DFT results

Ga2 Zr1 (space group #65) was studied in DFT (r2SCAN), where its ħω_ph at 50% of cumulative ρ(77 K) equals 15 meV.
D022 TaPd3 (space group I4/mmm) was studied in DFT (r2SCAN), where its ħω_ph at 50% of cumulative ρ(77 K) equals 15 meV.
Within DFT (r2SCAN), Ba1 In2 (space group #74) is found to have a ħω_ph at 50% of cumulative ρ(77 K) of 9.0 meV.
Within DFT (r2SCAN), Ge4 Ni4 Zr3 (space group #71) is found to have a ħω_ph at 50% of cumulative ρ(77 K) of 16 meV.